Calculated properties

Within DFT-PBEsol, pyrite-type rhodium disulfide is found to have a bulk modulus of 149 GPa. Within PBE, Al/ZnSe(2 ML)/Ge(110) is found to have an electron barrier of 0.908 eV, a log10 of the density of mid-gap states of 13.69 per eV and cm² and a work of separation of 0.911 J/m².